Simulation summary

The point defect P_As in Be2Ge2As3P (C2) (growth environment most conducive to this defect, lattice site 4c (0.25, 0.24, 0.22)) was studied in r2SCAN with HSE06 band edges, where its formation energy with Fermi level at valence band top (charge 0) equals 0.04 eV.

Within r2SCAN with HSE06 band edges, the point defect Cl_O in calcium zirconium oxide (Ca2ZrO4) (Pbam) (4g (0.23, 0.04, 0), in the defect's most favourable growth limit) (remark: further charges may be stable) is found to have a formation energy with Fermi level at valence band top (charge +1) of -2.57 eV and a formation energy with Fermi level at valence band top (charge 0) of 2.17 eV.

Eu on Sr's site in Sr2TeF2 (I4/mmm) (in the growth that favours it most) was studied in r2SCAN with HSE06 band edges, where its formation energy with Fermi level at valence band top (charge +1) equals -0.40 eV, its formation energy with Fermi level at valence band top (charge 0) equals 0.11 eV and its formation energy with Fermi level at valence band top (charge -1) equals 3.40 eV.

Within r2SCAN with HSE06 band edges, the point defect Cr_Y in hexagonal Y2O2S (P-3m1) (in the growth limit that most favours this defect) is found to have a formation energy with Fermi level at valence band top (charge -3) of 12.72 eV.

The point defect Zr_Er in cesium erbium zinc selenide (CsErZnSe3) (Cmcm) (in the growth limit that most favours this defect) was studied in r2SCAN+rVV10 with HSE06 band edges, where its formation energy with Fermi level at valence band top (charge +1) equals -1.44 eV, its formation energy with Fermi level at valence band top (charge 0) equals 0.55 eV and its formation energy with Fermi level at valence band top (charge -1) equals 3.34 eV.

The point defect Pr_Ca in langasite-type Ca3Al3NbSi2O14 (in the growth limit that most favours this defect) was studied in r2SCAN with HSE06 band edges (remark: further charges may be stable), where its formation energy with Fermi level at valence band top (charge +1) equals -3.84 eV.

Within r2SCAN+rVV10 with HSE06 band edges, interstitial Bi in Bi3GaS6 (Cmc21) (in the growth that favours it most) is found to have a formation energy with Fermi level at valence band top (charge +3) of -2.29 eV, a formation energy with Fermi level at valence band top (charge +2) of -0.33 eV and a formation energy with Fermi level at valence band top (charge +1) of 0.63 eV.

Within r2SCAN+rVV10 with HSE06 band edges, the point defect Se_Zn in Zn2TeSe (Cm) (under growth conditions most conducive to the defect, on the 2a site at (0.24, 0, 0.75)) is found to have a formation energy with Fermi level at valence band top (charge +2) of 2.14 eV, a formation energy with Fermi level at valence band top (charge +1) of 2.09 eV, a formation energy with Fermi level at valence band top (charge 0) of 2.48 eV, a formation energy with Fermi level at valence band top (charge -1) of 3.88 eV and a formation energy with Fermi level at valence band top (charge -2) of 5.30 eV.

Within r2SCAN with HSE06 band edges, the point defect H_i in copper gallium aluminum selenide (Cu3GaAl2Se6) (C2) (in the growth limit that most favours this defect) is found to have a formation energy with Fermi level at valence band top (charge +1) of 1.09 eV and a formation energy with Fermi level at valence band top (charge -1) of 3.06 eV.

Within r2SCAN+rVV10 with HSE06 band edges, the point defect H_i in calcium bismuth fluoride (Ca2BiF) (P2_1/c) (in the growth limit that most favours this defect) is found to have a formation energy with Fermi level at valence band top (charge +1) of 0.91 eV, a formation energy with Fermi level at valence band top (charge 0) of 1.29 eV and a formation energy with Fermi level at valence band top (charge -1) of 1.76 eV.

Within r2SCAN with HSE06 band edges, the point defect V_Sb in marcasite-type RuSb2 (in the growth limit that most favours this defect) (remark: further charges may be stable) is found to have a formation energy with Fermi level at valence band top (charge -1) of 3.36 eV.

Within r2SCAN+rVV10 with HSE06 band edges, the point defect N_As in barium strontium arsenide (Ba2SrAs4) (Fdd2) (16b position, fractional coordinates 0.09, 0.33, 1.0, optimal growth conditions for forming the defect) is found to have a formation energy with Fermi level at valence band top (charge +2) of 2.24 eV, a formation energy with Fermi level at valence band top (charge +1) of 2.06 eV and a formation energy with Fermi level at valence band top (charge 0) of 2.36 eV.

Within r2SCAN+rVV10 with HSE06 band edges, the point defect Cr_Ga in chalcopyrite-ordered Ga2SbAs (in the growth limit that most favours this defect) is found to have a formation energy with Fermi level at valence band top (charge 0) of 1.30 eV, a formation energy with Fermi level at valence band top (charge -1) of 1.87 eV and a formation energy with Fermi level at valence band top (charge -2) of 3.03 eV.

Within r2SCAN with HSE06 band edges, the point defect Sn_Ba in barium titanium tin oxide (Ba2TiSnO6) (Fm-3m) (in the growth limit that most favours this defect) (remark: further charges may be stable) is found to have a formation energy with Fermi level at valence band top (charge +2) of -2.02 eV.

The point defect N_O in orthorhombic Al2Mo3O12 (Wyckoff position 8d at (0.02, 0.18, 0.42), chemical potential limit that minimizes the defect formation energy) was studied in r2SCAN with HSE06 band edges, where its formation energy with Fermi level at valence band top (charge +3) equals 0.79 eV, its formation energy with Fermi level at valence band top (charge +2) equals 1.03 eV, its formation energy with Fermi level at valence band top (charge 0) equals 3.87 eV and its formation energy with Fermi level at valence band top (charge -1) equals 6.33 eV.

Within r2SCAN with HSE06 band edges, the point defect V_P in indium aluminum phosphide (InAl3P4) (P-43m) (in the growth limit that most favours this defect) is found to have a formation energy with Fermi level at valence band top (charge +3) of 1.11 eV, a formation energy with Fermi level at valence band top (charge +2) of 1.53 eV, a formation energy with Fermi level at valence band top (charge +1) of 1.72 eV, a formation energy with Fermi level at valence band top (charge 0) of 3.35 eV, a formation energy with Fermi level at valence band top (charge -1) of 5.13 eV and a formation energy with Fermi level at valence band top (charge -2) of 7.48 eV.